MgCd3Se4 [P-43m] by r2SCAN meta-GGA => unit cell volume 225.4 Å³, number of formula units Z 1
D022 NbPd3 [I4/mmm] by DFT (PBEsol) => unit cell volume (Z = 2) 119.8 Å³
YZnPO [R-3m] by r2SCAN0 => unit cell volume (hexagonal axes, 24 atoms) 391.6 Å³
YRh2Si2 [I4/mmm] by r2SCAN meta-GGA => unit cell volume 162.5 Å³, number of atoms in the cell 10